DFT results

Q: What does r2SCAN+rVV10 give for BaSrBr4 (R-3m)?
A: The conduction-band effective mass is 0.53 m_e.

Task: estimate the r2SCAN+rVV10 result for cubic perovskite barium zirconium oxide.
Answer: conduction-band effective mass 0.55 m_e

Q: What does r2SCAN+rVV10 give for K3Sc2NpTe6 (C2/m)?
A: The conduction-band effective mass is 0.77 m_e.

Q: What does r2SCAN+U give for Ra3CoNb2O9 (P-3m1)?
A: The conduction-band effective mass is 1.20 m_e.